Calculated properties

| Compound | Symmetry | Method | ⟨ε$_{2}$^inter⟩ (800–2500 nm) |
|---|---|---|---|
| HfAlSi | Cmcm | r²SCAN | 30 |